Computed values

1. Ta5VC6 in C2/m, neutral carbon vacancy defect (Va_C), site 8j at 0.25 0.33 0.75, C-rich: r²SCAN formation energy E_f 0.39 eV
2. C4H16Cl2N2O10 in P2_1/c: r²SCAN+rVV10 magnitude of C_Q(Cl) 0.896 MHz, highest nuclear quadrupole resonance frequency of chlorine 0.469 MHz